Computed values

## NaCuNiF₆ in R3, rhombohedral, transition: Curie
PBE+U linear response, mean field results
linear-response mean-field estimate of the Curie point: 743 K

## MnRuAl in Cmmm, orthorhombic, transition: Curie
PBE linear response, mean field results
linear-response mean-field estimate of the Curie point: 680 K